{"compound": "Ac₂Br₂SSe", "space_group": "P4̄m2, #115", "method": "r2SCAN", "lowest optical phonon at the zone centre (negative if imaginary) [cm⁻¹]": 54.27, "mean electronic relative permittivity": 4.560, "long-wavelength refractive index (mean over directions)": 2.135, "birefringence (extraordinary less ordinary index)": -0.101}
{"compound": "SrRuP (strontium ruthenium phosphide)", "space_group": "P4/nmm, #129", "method": "HSE06", "lowest optical phonon at the zone centre (negative if imaginary) [cm⁻¹]": 82.29}
{"compound": "CaAgSeI", "space_group": "R-3m", "method": "HSE06+D3", "lowest optical phonon at the zone centre (negative if imaginary) [cm⁻¹]": 28.86}
{"compound": "Tl₂LiYI₆ (thallium lithium yttrium iodide)", "space_group": "Fm3̄m, #225", "method": "LDA", "lowest optical phonon at the zone centre (negative if imaginary) [cm⁻¹]": -45.77, "mean electronic relative permittivity": 5.585, "long-wavelength refractive index (mean over directions)": 2.363, "birefringence (extraordinary less ordinary index)": 0.000}